Calculated properties

## Y2PtAuAl4 in Amm2
r2SCAN results
energy above the ground-state hull: 9 meV atom⁻¹
cohesion energy: 4.88 eV per atom
electronic DOS g(E_F): 0.23 per eV per atom
bare electronic specific heat coefficient γ: 4.32 mJ/(mol K²)
ρ: 7.37 g cm⁻³
SOC-corrected formation energy: -0.927 eV per atom

## Al₁₀Ru₂Hf in Cmcm, No. 63
r2SCAN results
energy above the ground-state hull: 30 meV atom⁻¹
cohesion energy: 4.70 eV per atom
electronic DOS g(E_F): 0.19 per eV per atom
bare electronic specific heat coefficient γ: 5.7 mJ/(mol K²)
ρ: 5.35 g cm⁻³
SOC-corrected formation energy: -0.476 eV per atom

## Ir₃Co in R3̄m, No. 166
r2SCAN results
energy above the ground-state hull: 31 meV atom⁻¹
cohesion energy: 6.49 eV per atom
electronic DOS g(E_F): 0.91 per eV per atom
bare electronic specific heat coefficient γ: 8.52 mJ/(mol K²)
ρ: 19.54 g cm⁻³
SOC-corrected formation energy: 0.025 eV per atom

## In₇Pd₃ in Im3̄m, No. 229
r2SCAN results
energy above the ground-state hull: 0.0 meV atom⁻¹
cohesion energy: 3.37 eV per atom
electronic DOS g(E_F): 0.17 per eV per atom
bare electronic specific heat coefficient γ: 3.9 mJ/(mol K²)
ρ: 8.69 g cm⁻³

## La6Bi2AsTe3 in C2/m
r2SCAN+rVV10 results
energy above the ground-state hull: 13 meV atom⁻¹
cohesion energy: 5.11 eV per atom
electronic DOS g(E_F): 0.42 per eV per atom
bare electronic specific heat coefficient γ: 12.0 mJ/(mol K²)
ρ: 6.97 g cm⁻³
SOC-corrected formation energy: -1.680 eV per atom

## Al₂TaSc in P4/mmm, No. 123
r2SCAN results
energy above the ground-state hull: 73 meV atom⁻¹
cohesion energy: 5.15 eV per atom
electronic DOS g(E_F): 0.37 per eV per atom
bare electronic specific heat coefficient γ: 3.52 mJ/(mol K²)
ρ: 6.55 g cm⁻³
SOC-corrected formation energy: -0.361 eV per atom

## Ni₄MnCa₂Ge₃ in P4̄m2, No. 115
r2SCAN results
energy above the ground-state hull: 40 meV atom⁻¹
cohesion energy: 4.24 eV per atom
electronic DOS g(E_F): 0.50 per eV per atom
bare electronic specific heat coefficient γ: 11.8 mJ/(mol K²)
ρ: 6.05 g cm⁻³

## Y₆BTe₅ in C2/m, No. 12
r2SCAN+rVV10 results
energy above the ground-state hull: 0.0 meV atom⁻¹
cohesion energy: 5.19 eV per atom
electronic DOS g(E_F): 0.49 per eV per atom
bare electronic specific heat coefficient γ: 13.7 mJ/(mol K²)
ρ: 5.93 g cm⁻³
SOC-corrected formation energy: -1.443 eV per atom

## GaNiLa₃ in C2/m, No. 12
r2SCAN results
energy above the ground-state hull: 28 meV atom⁻¹
cohesion energy: 4.24 eV per atom
electronic DOS g(E_F): 0.89 per eV per atom
bare electronic specific heat coefficient γ: 10.55 mJ/(mol K²)
ρ: 6.90 g cm⁻³

## MnAg₂S₃ in Cc, No. 9
r2SCAN results
energy above the ground-state hull: 99 meV atom⁻¹
cohesion energy: 3.33 eV per atom
electronic DOS g(E_F): 0.39 per eV per atom
bare electronic specific heat coefficient γ: 5.52 mJ/(mol K²)
ρ: 4.69 g cm⁻³

## SnZn₂Sr₂Si in P6̄m2, No. 187
r2SCAN results
energy above the ground-state hull: 30 meV atom⁻¹
cohesion energy: 2.95 eV per atom
electronic DOS g(E_F): 0.23 per eV per atom
bare electronic specific heat coefficient γ: 3.18 mJ/(mol K²)
ρ: 4.80 g cm⁻³
SOC-corrected formation energy: -0.540 eV per atom

## PtCoO₄ in Fdd2, No. 43
r2SCAN+U results
energy above the ground-state hull: 34 meV atom⁻¹
electronic DOS g(E_F): 0.23 per eV per atom
bare electronic specific heat coefficient γ: 3.18 mJ/(mol K²)
ρ: 8.96 g cm⁻³
SOC-corrected formation energy: -0.855 eV per atom

## Ni2CuIn in I4/mmm
r2SCAN results
energy above the ground-state hull: 46 meV atom⁻¹
cohesion energy: 3.97 eV per atom
electronic DOS g(E_F): 0.33 per eV per atom
bare electronic specific heat coefficient γ: 3.08 mJ/(mol K²)
ρ: 9.51 g cm⁻³

## Y2NiRh4B4 in Fmmm
r2SCAN results
energy above the ground-state hull: 25 meV atom⁻¹
cohesion energy: 6.12 eV per atom
electronic DOS g(E_F): 0.37 per eV per atom
bare electronic specific heat coefficient γ: 9.5 mJ/(mol K²)
ρ: 8.05 g cm⁻³

## NiMg₈ in I4/mmm, No. 139
r2SCAN results
energy above the ground-state hull: 65 meV atom⁻¹
cohesion energy: 2.01 eV per atom
electronic DOS g(E_F): 0.35 per eV per atom
bare electronic specific heat coefficient γ: 7.38 mJ/(mol K²)
ρ: 2.31 g cm⁻³

## BaInBi2 in P4/nmm
r2SCAN+rVV10 results
energy above the ground-state hull: 75 meV atom⁻¹
cohesion energy: 3.06 eV per atom
electronic DOS g(E_F): 0.37 per eV per atom
bare electronic specific heat coefficient γ: 3.44 mJ/(mol K²)
ρ: 7.99 g cm⁻³
SOC-corrected formation energy: -0.565 eV per atom

## Ag₂Pt₃ in R3̄m, No. 166
r2SCAN results
energy above the ground-state hull: 22 meV atom⁻¹
cohesion energy: 4.60 eV per atom
electronic DOS g(E_F): 0.75 per eV per atom
bare electronic specific heat coefficient γ: 8.80 mJ/(mol K²)
ρ: 16.76 g cm⁻³
SOC-corrected formation energy: -0.038 eV per atom

## Fe₄TiHf in F4̄3m, No. 216
r2SCAN results
energy above the ground-state hull: 0.0 meV atom⁻¹
cohesion energy: 5.19 eV per atom
electronic DOS g(E_F): 0.59 per eV per atom
bare electronic specific heat coefficient γ: 8.28 mJ/(mol K²)
ρ: 8.96 g cm⁻³
SOC-corrected formation energy: -0.243 eV per atom

## Sr2NiBiN in P4/mmm
r2SCAN results
energy above the ground-state hull: 78 meV atom⁻¹
cohesion energy: 3.78 eV per atom
electronic DOS g(E_F): 0.32 per eV per atom
bare electronic specific heat coefficient γ: 3.85 mJ/(mol K²)
ρ: 6.46 g cm⁻³
SOC-corrected formation energy: -0.710 eV per atom

## Rh₈Ca₄P₇ in P2₁/m, No. 11
r2SCAN results
energy above the ground-state hull: 0.0 meV atom⁻¹
cohesion energy: 5.09 eV per atom
electronic DOS g(E_F): 0.44 per eV per atom
bare electronic specific heat coefficient γ: 19.6 mJ/(mol K²)
ρ: 6.26 g cm⁻³

## BaZnGe3 in I4mm
r2SCAN results
energy above the ground-state hull: 66 meV atom⁻¹
cohesion energy: 3.38 eV per atom
electronic DOS g(E_F): 0.31 per eV per atom
bare electronic specific heat coefficient γ: 3.60 mJ/(mol K²)
ρ: 6.19 g cm⁻³

## AlAu₆Y in C2/m, No. 12
r2SCAN results
energy above the ground-state hull: 58 meV atom⁻¹
cohesion energy: 3.99 eV per atom
electronic DOS g(E_F): 0.29 per eV per atom
bare electronic specific heat coefficient γ: 5.44 mJ/(mol K²)
ρ: 14.72 g cm⁻³
SOC-corrected formation energy: -0.466 eV per atom

## AuPtBa₃ in C2/m, No. 12
r2SCAN results
energy above the ground-state hull: 44 meV atom⁻¹
cohesion energy: 3.75 eV per atom
electronic DOS g(E_F): 0.62 per eV per atom
bare electronic specific heat coefficient γ: 7.25 mJ/(mol K²)
ρ: 7.50 g cm⁻³
SOC-corrected formation energy: -0.676 eV per atom

## IrMn₄V₅ in P4/mmm, No. 123
r2SCAN results
energy above the ground-state hull: 61 meV atom⁻¹
cohesion energy: 4.61 eV per atom
electronic DOS g(E_F): 0.58 per eV per atom
bare electronic specific heat coefficient γ: 13.7 mJ/(mol K²)
ρ: 8.23 g cm⁻³
SOC-corrected formation energy: -0.272 eV per atom